Simulation summary

r²SCAN+rVV10 gives Ba6As3O2 in I4/mmm, No. 139 a total magnetic moment of 0.00 μB/formula unit.
r2SCAN meta-GGA gives Hf3Al in I4/mmm, No. 139 a net magnetic moment of 0.00 μB per formula unit.
r²SCAN+rVV10 predicts that Ag3Hg2In3Se8 in P-4 has a net moment of 0.00 μB/formula unit.
r²SCAN+rVV10 predicts that Pt8Au in P-3m1, No. 164 (remark: the magnetic order is undecided) has a magnetic moment per formula unit of 1.83 μB.
r2SCAN meta-GGA gives RbAgF2 in Pa-3, No. 205 a total spin moment per formula unit of 0.00 μB.
r2SCAN meta-GGA gives Li3BaGe2 in C2/m a magnetic moment of 0.00 μB per formula unit.
HSE06 hybrid DFT gives RbCeS2 in R-3m, No. 166 a total magnetic moment of 1.0 μB per formula unit.
DFT (PBE) predicts that VNbO4 in Cmmm, No. 65 (remark: other calculations of this phase find no net moment) has a magnetic moment per formula unit of 1.89 μB.